Calculated properties

In$_2$GaAl$_3$As$_6$ (Cm, No. 8)
functional: PBE
cell volume V: 610.5 Å³
number of atoms in the cell: 24

KAuSn$_2$ (I$\bar{4}$2m, No. 121)
functional: r2SCAN+rVV10
cell volume V: 580.3 Å³
number of atoms in the cell: 16

NiTiF$_6$ (R$\bar{3}$, No. 148)
functional: r2SCAN+U
cell volume V (hexagonal axes): 302.6 Å³
number of atoms in the cell: 24

RuNiCu (Fmm2, No. 42)
functional: PET-OMAD-S (machine-learned potential)
cell volume V (Z = 4): 144.4 Å³

Yb2MgOsO6 (R-3)
functional: r²SCAN
cell volume V (hexagonal axes): 348.6 Å³
number of atoms in the cell: 30

CsCl-type CoFe
functional: LDA
cell volume V (2 atoms): 21.09 Å³
volume per atom: 10.55 Å³

Li2CO3 (C2/m)
functional: PBE
cell volume V: 226.3 Å³
number of formula units Z: 4

Ho$_2$Co$_3$Ga$_5$ (Ibam, No. 72)
functional: r²SCAN
cell volume V (40 atoms): 638.4 Å³

AlOCl (Pca21)
functional: r2SCAN+rVV10
cell volume V (12 atoms): 220.2 Å³

Al8P7As (R3m)
functional: PBE
cell volume V (hexagonal axes, 48 atoms): 1017 Å³

HfWN (P4/nmm, No. 129)
functional: LDA
cell volume V (6 atoms): 76.42 Å³

FeCoPd (P3m1)
functional: PBEsol
cell volume V (Z = 1): 37.04 Å³